Crystal, Space group, Functional, Result
Y4ZrIr5, P4/mmm, r2SCAN, V_zz at the Zr nucleus 1.08 ×10²¹ V/m²; EFG asymmetry (Zr) 0.00; magnitude of C_Q(Zr) 4.58 MHz; highest Zr NQR frequency 1.37 MHz
2H delafossite CuInO2, -, r2SCAN, V_zz at the Cu nucleus -8.62 ×10²¹ V/m²; EFG asymmetry (Cu) 0.00; magnitude of C_Q(Cu) 45.9 MHz; highest Cu NQR frequency 22.9 MHz; V_zz at the In nucleus 7.78 ×10²¹ V/m²; EFG asymmetry (In) 0.00
LiSr2SiO4F, #11, r2SCAN, V_zz at the F nucleus -1.75 ×10²¹ V/m²; EFG asymmetry (F) 0.50
Mg2Rh4AlSi, #123, r2SCAN, V_zz at the Si nucleus 0.09 ×10²¹ V/m²; EFG asymmetry (Si) 0.00